First-principles data

- MnTi2S6 (space group P-3m1): r²SCAN+rVV10 log moment slope with log volume 0.30, hydrostatic bulk modulus 31.3 GPa
- Al2Ru (space group No. 139), -1.5% [110] uniaxial strain: r2SCAN energy relative to the unstrained cell 3.016 meV/atom, uniaxial stress, positive in tension -4.813 GPa
- Mn3Rb2S4 (space group No. 72): r²SCAN+rVV10 electron mass (along a) 2.4 m_e, electron mass (along b) 8.6 m_e, electron mass (along c) 18 m_e
- K3VO3S (space group P21/m), Mn on V's site: r²SCAN with HSE06 band edges (remark: further charges may be stable) zero phonon line (hole capture at charge -1) 3.21 eV, relaxation energy (hole capture at charge -1) 1.08 eV, mean phonon energy (hole capture at charge -1) 57 meV, lower bound on the Huang Rhys factor (hole capture at charge -1) 19.0, classical barrier to nonradiative capture (hole capture at charge -1) 1.05 eV, emission peak if radiative (hole capture at charge -1) 2.13 eV
- a-(Al2O3)0.538(SrO)0.462: r²SCAN+rVV10 (remark: a learned potential made the glass) harmonic heat capacity (100 K) 0.235 J/(g K), harmonic heat capacity (150 K) 0.361 J/(g K), harmonic heat capacity (200 K) 0.465 J/(g K), harmonic heat capacity (250 K) 0.547 J/(g K), harmonic heat capacity (300 K) 0.612 J/(g K), harmonic heat capacity (400 K) 0.700 J/(g K)
- IrAuSe4 (space group No. 10): HSE06 calculated least direct gap 1.30 eV, calculated band gap with spin-orbit coupling 0.67 eV, calculated least direct gap with spin-orbit coupling 1.31 eV
- half-Heusler PdYSb, antimony monovacancy (V_Sb): r²SCAN with HSE06 band edges unpaired electrons (charge +1) 0.00, unpaired electrons (charge 0) 1
- Sn2Cs6O7 (space group No. 14): r2SCAN shear modulus 13 GPa, Young's modulus 33 GPa
- Ca5FePb3 (space group P63/mcm): r2SCAN nearest neighbours (Ca–Fe) 3.13 Å, nearest neighbours (Ca–Pb) 3.19 Å, nearest neighbours (Ca–Ca) 3.41 Å
- Rh3Ca4C5 (space group No. 12): r2SCAN electrons per atom (filled shells, Rh 4d) 8.3, band centre from the Fermi level (filled shells, Rh 4d) -2.38 eV, electrons per atom (filled shells, C 2p) 3.4, band centre from the Fermi level (filled shells, C 2p) -4.61 eV
- V6Ge5 (space group No. 72): r2SCAN shear modulus 95.6 GPa, Young's modulus 228 GPa, Poisson ratio 0.19, density 7.05 g/cm³, hydrostatic bulk modulus 123 GPa, universal anisotropy index 0.13
- β-NaFeO2-type magnesium tin nitride, neutral nitrogen monovacancy (V_N): r2SCAN (remark: unsure) change of the net moment by a vacancy 0.00 μB
- Sc8CSe3S4 (space group No. 166): r2SCAN wavelength (dip in reflectance) 540 nm, reflectance (dip in reflectance) 20 %
- W(110) on MgWO4(010) (wolframite structure): r²SCAN+rVV10 spacing 1.65 Å
- corundum aluminum(III) oxide, diffusion of interstitial indium, 3+ charge state: r2SCAN (remark: this method missed its lab check) migration barrier (in all three dimensions) 3.34 eV
- K2NaAlBi2 (space group Ibam): r²SCAN+rVV10 band centre from the valence band top (filled shells, Bi 6p) -1.32 eV
- Ag2PaBr8 (space group C2/m): r²SCAN+rVV10 volume 32.9 Å³ per atom
- MgCa2N2 (space group No. 12), +0.5% isotropic strain within the (001) plane: HSE06 lowest optical phonon at the zone centre (negative if imaginary) 139.9 cm⁻¹
- Cr3Se2S2 (space group No. 12): r2SCAN plasma frequency 1.63 eV, rms Fermi velocity 2.61 ×10⁵ m/s, resistivity times mean free path 54.0 ×10⁻¹⁶ Ω m², lowest plasma frequency 1.19 eV, highest plasma frequency 1.87 eV, resistivity times mean free path along best axis 42.2 ×10⁻¹⁶ Ω m²
- Sm4Ge3S12 (space group No. 161): r2SCAN field gradient Vzz (Ge) 4.84 ×10²¹ V/m², field gradient's asymmetry (Ge) 0.73, quadrupole coupling size (Ge) 23.0 MHz, highest NQR line (Ge) 3.65 MHz
- K3PuP2S8 (space group P21/c): r²SCAN+rVV10 shifted to the HSE06 gap refractive index at 589 nm (along b) 2.05, refractive index at 589 nm (along c) 2.07, refractive index at 589 nm (along a) 2.12
- BiAsSe3 (space group No. 160), (0001) slab, terminated by Se over Bi, from the bulk band edges: HSE06 surface ionization energy 5.76 eV
- FeCo3Ir4 (space group I4/mmm): r2SCAN field gradient's asymmetry (Fe) 0.00
- Rh4CoNi4 (space group I4/mmm), (110) surface, 10.8 Å film: r2SCAN net magnetic moment 1.04 μB per atom